r²SCAN+rVV10 shifted to the HSE06 gap gives CaLaAgSe2S [Cmcm] a calculated onset above band gap of 0.52 eV, an onset of direct absorption at 10 per μm of 3.24 eV, a direct absorption at 589 nm of 0.00 per μm and an efficiency of an ideal solar cell 0.5 μm thick by direct absorption of 7.8 %.
r²SCAN with HSE06 band edges gives a N atom occupying an O lattice site (NO) in M-type yttrium tantalate (8f position, fractional coordinates 0.24, 0.47, 0.21, synthesis conditions most favouring the defect) a formation energy with Fermi level at valence band top (charge +3) of -2.12 eV, a formation energy with Fermi level at valence band top (charge +2) of -1.15 eV, a formation energy with Fermi level at valence band top (charge 0) of 2.37 eV and a formation energy with Fermi level at valence band top (charge -1) of 4.26 eV.
r²SCAN+rVV10 gives SrAl2Te4 [P4/nbm] a mean electron effective mass of 0.30 m_e.
r²SCAN+rVV10 gives P6/mmm ThIr5(10-10) on Fm-3m HfN(100) a work of separation of 3.60 J/m², a shortest distance across of 2.12 Å and a contact potential of 3.46 eV.
r²SCAN predicts that a-Ni0.67Zr0.33 (remark: a learned potential made the glass; some cells are partly ordered; not converged) has a thermopower at 300 K of 0.1 μV/K.
GGA-PBEsol predicts that RhSi2 [Fm-3m] has an elastic Debye temperature of 251.8 K.
r²SCAN+rVV10 with HSE06 band edges predicts that Bi vacancy in Bi2Se2S [R3m] (site 3a at 0 0 0.2) has a transition level above valence band (+1/-3) of 0.51 eV and a transition level below conduction band (+1/-3) of 0.60 eV.
a dielectric-dependent hybrid + spin-orbit coupling gives BaZrO3/Ba0.5Sr0.5ZrO3 on LaLuO3(001) a hole barrier from the first layer into the second of 0.0704 eV, a calculated first layer's gap of 5.21 eV and a calculated second layer's gap of 5.49 eV.
r²SCAN+rVV10 predicts that Sr2NiPd [R3m] has an exfoliation energy of 46.4 meV/Å², an exfoliation energy of 180 meV/atom, a layer states at Fermi level of 0.54 per eV per atom, a layer work function of 2.94 eV and a layer net moment of 1.04 μB per formula unit.
r²SCAN, against HSE06's band edges predicts that interstitial Li in Ag2CdSiS4 [Pmn21] has a defect's donor level, below the conduction-band bottom of 0.09 eV, a defect's acceptor level, above the valence-band top of 2.11 eV and a defect's deepest level, from the nearer band edge of 0.09 eV.
r²SCAN with HSE06's shift predicts that non-crystalline Si0.51Ta0.31Hf0.18O2.155 (remark: a learned potential made the glass) has a calculated Tauc gap of 5.167 eV and a refractive index at 633 nm of 1.744.
HSE predicts that a N atom occupying an O lattice site (NO) in YZnPO [R-3m] has a transition level above valence band (0/-1) of 0.02 eV and a transition level below conduction band (0/-1) of 2.02 eV.